First-principles data

Dy3Ir4Ge13 (Pm-3n, #223) by r²SCAN → volume of the unit cell 722.8 Å³, number of formula units Z 2, volume per atom 18.07 Å³
Li2MnSn3O8 (R-3m, #166) by r²SCAN+U → volume of the unit cell (hexagonal axes, 42 atoms) 520.0 Å³, volume per atom 12.38 Å³